Calculations on Cs4HgCdSn2 (P-1) with G₀W₀@r²SCAN yield an electrons' onset of fast impact ionisation by G0W0 of 2.2 eV, a calculated band gap by G0W0, as the ionisation rates use it of 0.69 eV and a lifetime of electrons 15 eV above the conduction bottom by G0W0 of 0.49 fs.